tetragonal Ta5MnFe4 intermetallic (P4/mmm); DFT-r2SCAN; ρλ product along the least favorable axis 15.9 ×10⁻¹⁶ Ω m²; spin polarization of the current 44 %
monoclinic Ba2AuSi2 (barium gold silicide) (C2/m); DFT-r2SCAN; ρλ product along the least favorable axis 101 ×10⁻¹⁶ Ω m²